{"formula": "chalcopyrite silver gallium disulfide", "sg": "I-42d", "case": "interstitial Ga, under the most favorable growth conditions for the defect", "xc": "r²SCAN with HSE06 band edges", "remark": "further charges may be stable", "formation energy at the VBM for charge state +2 [eV]": 0.74, "formation energy at the VBM for charge state +1 [eV]": 1.24}